{"compound": "As2 Co2 Sr1", "space_group": "I4/mmm, no. 139", "method": "hybrid DFT (HSE06)", "remark": "doubtful: it relaxed to a cell whose proportions differ from the given one's by over 8%", "unit cell volume [Å³]": 175.2, "number of formula units Z": 2}
{"compound": "TaNb2Se6H3", "space_group": "Cm", "method": "r2SCAN+D3(BJ)", "conventional cell volume [Å³]": 403.3, "number of formula units Z": 2}
{"compound": "As1 B1 Cd2 F4", "space_group": "P2_12_12_1, no. 19", "method": "r2SCAN+rVV10", "cell volume (Z = 4) [Å³]": 585.9, "volume per atom [Å³]": 18.31}
{"compound": "Ba4 I2 S1 Te1", "space_group": "P2/m, no. 10", "method": "MACE-MPA-0 (machine-learned potential)", "unit cell volume [Å³]": 329.2, "number of atoms in the cell": 8}
{"compound": "BGO (bismuth germanate)", "method": "DFT (r2SCAN)", "unit-cell volume (Z = 4) [Å³]": 1172, "volume per atom [Å³]": 15.42}
{"compound": "Al1 Tc3", "space_group": "Fm-3m, no. 225", "method": "DFT (r2SCAN)", "unit cell volume [Å³]": 225.9, "number of atoms in the cell": 16, "volume per atom [Å³]": 14.12}
{"compound": "NaVO2", "space_group": "R-3m", "method": "SevenNet-l3i5 (machine-learned potential)", "remark": "not the ground state", "unit cell volume (hexagonal axes) [Å³]": 132.7, "number of formula units Z": 3}
{"compound": "NbAu", "space_group": "Pmma", "method": "DFT (PBEsol)", "cell volume [Å³]": 67.60, "number of formula units Z": 2, "volume per atom [Å³]": 16.90}
{"compound": "Halon 1301", "space_group": "P2_1/c, no. 14", "method": "r2SCAN+rVV10", "unit cell volume [Å³]": 335.2, "number of atoms in the cell": 20}
{"compound": "Rb1 Sb1", "space_group": "P2_12_12_1, no. 19", "method": "r2SCAN+rVV10", "volume of the unit cell (16 atoms) [Å³]": 669.8}
{"compound": "Ba2 O6 Ru1 Zr1", "space_group": "P4/mmm, no. 123", "method": "DFT (PBEsol)", "remark": "not the ground state", "volume of the conventional unit cell (Z = 1) [Å³]": 137.2}
{"compound": "Hg1 Mg1 Se2", "space_group": "P-4m2, no. 115", "method": "B3LYP+SOC", "unit cell volume (4 atoms) [Å³]": 115.6, "volume per atom [Å³]": 28.91}